Simulation summary

* BiHgNb6 (space group Cmcm): DFT-r2SCAN cell volume V 658.2 Å³, number of formula units Z 4
* WSn4S8Se2 (space group P3m1): r²SCAN+rVV10 volume of the unit cell (Z = 1) 339.3 Å³
* TiHfN (space group Pmn2_1): vdW-DF-cx volume of the conventional unit cell (Z = 2) 82.30 Å³
* BaSiF6 (space group R-3): DFT-PBEsol volume of the unit cell (hexagonal axes) 340.4 Å³, number of formula units Z 3, volume per atom 14.18 Å³
* LuZnFeO4 (space group P21/m): DFT-HSE06 unit-cell volume 170.8 Å³, number of atoms in the cell 14
* SrSe2 (space group Pnnm): DFT-r2SCAN cell volume 200.9 Å³, number of formula units Z 2
* In3TaO4 (space group Imm2): vdW-DF-C09 (remark: doubtful: it relaxed to a cell whose proportions differ from the given one's by over 8%) cell volume 307.6 Å³, number of formula units Z 2, volume per atom 19.23 Å³
* Pt5Ge (space group C2/m): DFT-r2SCAN conventional cell volume 368.5 Å³, number of atoms in the cell 24
* Y2CaH4O2 (space group Imm2): r²SCANh volume of the unit cell (18 atoms) 229.9 Å³
* AlRuBa2O6 (space group Fm-3m): DFT-r2SCAN (remark: not the ground state) unit cell volume 492.6 Å³, number of atoms in the cell 40
* Nb2Pt2S6TeSe (space group Cm): HSE06+D3(BJ) volume of the conventional unit cell 452.5 Å³, number of atoms in the cell 24
* perovskite CoSrO3: DFT-r2SCAN unit cell volume 54.80 Å³, number of formula units Z 1
* Ga8Si (space group P2/c): DFT-r2SCAN volume of the conventional unit cell 1409 Å³, number of atoms in the cell 72
* Tl2AgNaS2Se2 (space group C2): DFT-HSE06 cell volume 457.6 Å³, number of formula units Z 2
* BiICl2 (space group Pnma): r²SCAN+D3 unit cell volume 558.6 Å³, number of formula units Z 4, volume per atom 34.91 Å³
* MnB4 (space group P2_1/c): DFT-HSE06 unit cell volume 142.0 Å³, number of formula units Z 4
* MoNbN (space group P31m): DFT-PBEsol unit-cell volume (Z = 3) 113.3 Å³, volume per atom 12.59 Å³
* Ag2Se (space group P-3m1): DFT-PBEsol unit cell volume 58.50 Å³, number of formula units Z 1
* EuZn2Si2 (space group Fmmm): DFT-PBEsol unit-cell volume 349.4 Å³, number of formula units Z 4
* ZrHfCa2P4 (space group P2/m): MACE-MPA-0 (machine-learned potential) cell volume V (8 atoms) 169.1 Å³
* Ag2K2GeSe4 (space group Fddd): DFT-PBEsol cell volume 1924 Å³, number of atoms in the cell 72
* HfMnF6 (space group Fm-3m): DFT-PBE unit cell volume 567.9 Å³, number of atoms in the cell 32, volume per atom 17.75 Å³
* ZnIr2Sc (space group P4/mmm): DFT-r2SCAN unit-cell volume 59.76 Å³, number of atoms in the cell 4
* B2Al2PAs3 (space group Cm): DFT-HSE06 unit cell volume (Z = 2) 281.0 Å³
* TaVMo2 (space group C2/m): optB88-vdW unit cell volume (Z = 2) 126.6 Å³
* La2AgZn3 (space group Fmmm): DFT-r2SCAN volume of the conventional unit cell (48 atoms) 1110 Å³
* Al2YGe2 (space group P-3m1): rev-vdW-DF2 conventional cell volume (5 atoms) 105.6 Å³, volume per atom 21.12 Å³
* hambergite (Be2BO4H): HSEsol volume of the unit cell 515.2 Å³, number of formula units Z 8
* Au5Pd4 (space group I4/mmm): DFT-r2SCAN cell volume (18 atoms) 293.6 Å³
* PbTlPS4 (space group Pnma): r²SCAN+rVV10 volume of the unit cell (Z = 4) 699.4 Å³
* Pb6Se5Te (space group P-3m1): MS2 cell volume V 352.9 Å³, number of formula units Z 1
* Sc4Ni4Ge7 (space group I4/mmm): DFT-r2SCAN cell volume (Z = 4) 915.6 Å³, volume per atom 15.26 Å³